DFT results

arsenic trioxide [R3m] / r2SCAN+U / magnetic moment per atom 0.0 μ_B/atom